Computed values

C₄H₄N₂NiO₁₀V₄ (Cmcm, #63); r2SCAN+rVV10; energy above hull: 118 meV/atom; cohesive energy: 5.58 eV/atom; density: 3.04 g/cm³
K3PaPu3Se8 (R-3m); r2SCAN+rVV10; energy above hull: 11 meV/atom; cohesive energy: 4.62 eV/atom; density: 5.95 g/cm³; formation energy with spin-orbit coupling: -1.775 eV/atom
C₆H₄N₂O₅ (P2₁2₁2₁, #19); r2SCAN+rVV10; energy above hull: 557 meV/atom; cohesive energy: 4.89 eV/atom; density: 1.80 g/cm³
Ho1 Na3 Pr2 Se6 (C2/m, #12); r2SCAN+rVV10 (remark: 4f levels left out); energy above hull: 5 meV/atom; density: 5.17 g/cm³
Cd2 Ge1 P4 Sn1 (I4̄, #82); r²SCAN; energy above hull: 4 meV/atom; cohesive energy: 3.02 eV/atom; density: 4.68 g/cm³; formation energy with spin-orbit coupling: -0.170 eV/atom
Co1 Fe4 Mo5 O30 Sr10 (P1̄, #2); r2SCAN+U; energy above hull: 12 meV/atom; density: 5.64 g/cm³
Cs3CeBi2S6 (C2/m); r2SCAN+rVV10; energy above hull: 0.0 meV/atom; cohesive energy: 3.86 eV/atom; density: 5.20 g/cm³; formation energy with spin-orbit coupling: -1.278 eV/atom
Bi1 Br6 Sc1 (C2, #5); r2SCAN+rVV10; energy above hull: 3 meV/atom; cohesive energy: 3.34 eV/atom; density: 4.64 g/cm³; formation energy with spin-orbit coupling: -1.332 eV/atom
C₈H₁₀CuN₆S₂ (P1̄, #2); r2SCAN+rVV10; energy above hull: 198 meV/atom; cohesive energy: 4.62 eV/atom; density: 1.82 g/cm³
Ga1 H1 S2 (Pna2₁, #33); r²SCAN; energy above hull: 8 meV/atom; cohesive energy: 3.33 eV/atom; density: 2.86 g/cm³
orthorhombic Cs₂MoO₄; r²SCAN; energy above hull: 0.0 meV/atom; cohesive energy: 4.91 eV/atom; density: 4.35 g/cm³ [measured: density 4.36 g/cm³ (orthorhombic, ceramic, 298 K, theoretical density from X-ray lattice parameters, powder XRD)]
Ca1 Na1 Sn1 Tl1 (F4̄3m, #216); r²SCAN; energy above hull: 30 meV/atom; cohesive energy: 2.55 eV/atom; density: 5.78 g/cm³; formation energy with spin-orbit coupling: -0.437 eV/atom